{"formula": "AlIn3As4 grown cation-first on AlGa3Sb4 that is strained by +0%", "xc": "PBE", "remark": "positive if it keeps its carrier in the second material", "VBM offset [eV]": 0.499, "conduction band edge discontinuity at the interface [eV]": -0.672}